First-principles data

HSE06 predicts that Cu2FeCrO4 (space group P-3m1, trigonal) has a calculated VBM–CBM gap of 1.8 eV.
HSE06 predicts that BeFeN2 (space group I-42d, tetragonal) has a calculated VBM–CBM gap of 0.0 eV.
LC-ωPBE gives MgBi2O4 (space group C2/m) a calculated VBM–CBM gap of 7.9 eV.
HSE06 gives SrCaBi (space group P4/nmm, tetragonal) a calculated VBM–CBM gap of 0.0 eV.
HSE06 gives Ba4TeSI2 (space group P2/m, monoclinic) a calculated VBM–CBM gap of 0.0 eV.
HSE06 predicts that CuNiPt2O6 (space group Cmmm, orthorhombic) has a calculated VBM–CBM gap of 2.2 eV.
GW (G₀W₀@HSE06) gives CdGeCl4 (space group C2/m, monoclinic) a calculated VBM–CBM gap of 4.9 eV.
HSE06 gives Cu4OF5 (space group Pmn21, orthorhombic) a calculated VBM–CBM gap of 0.4 eV.
HSE12s gives the (100) surface of SrPtAgGa2 (space group P4/nmm) (4.4 Å film) a calculated VBM–CBM gap of 0.0 eV.
HISS+SOC predicts that ZrTi2InC (space group P4/mmm, tetragonal) has a calculated VBM–CBM gap of 0.0 eV.
r²SCAN+rVV10 predicts that Rh4Co (space group R-3m, rhombohedral) has a calculated VBM–CBM gap of 0.0 eV.
r2SCAN gives AlP3 (space group R-3m, rhombohedral) a calculated VBM–CBM gap of 0.0 eV.
PBEsol+SOC gives Sc3CoNiPt (space group I4/mmm) a calculated VBM–CBM gap of 0.0 eV.
HSE06 predicts that Zr3N2 (space group R-3m, rhombohedral) has a calculated VBM–CBM gap of 0.0 eV.
PBEsol+DMFT gives TaW2Ti (space group Imm2, orthorhombic) a calculated VBM–CBM gap of 0.0 eV.
HSE06 predicts that a (100)-oriented film of Pd7Cu5 (about 7 Å thick ({10-10} on the underlying hexagonal axes), with Ni for the outermost Cu) has a calculated VBM–CBM gap of 0.0 eV.
r2SCAN gives Li3BrI2 (space group Imm2, orthorhombic) a calculated VBM–CBM gap of 4.9 eV.
HSE06 predicts that BaCdB2O5 (space group C2, monoclinic) has a calculated VBM–CBM gap of 4.5 eV.
DD-RSH-CAM with spin-orbit coupling gives GaAsF6 (space group R-3, rhombohedral) a calculated VBM–CBM gap of 7.6 eV.
HSE06 gives RbFePaO4 (space group Imma, orthorhombic) a calculated VBM–CBM gap of 3.6 eV.
vdW-DF-cx gives tetragonal TlSe (space group I4/mcm, tetragonal) a calculated VBM–CBM gap of 0.0 eV. In experiments on it, the band gap is 0.74 eV (298 K).
HSE06 predicts that Ba2PbOsO6 (space group P-1, triclinic) has a calculated VBM–CBM gap of 0.6 eV.
HISS gives Mg3Mn3Se4Te2 (space group P3m1) (remark: not the ground state) a calculated VBM–CBM gap of 1.8 eV.
HSE06 predicts that CoF2 (space group P42/mnm, tetragonal) has a calculated VBM–CBM gap of 5.0 eV.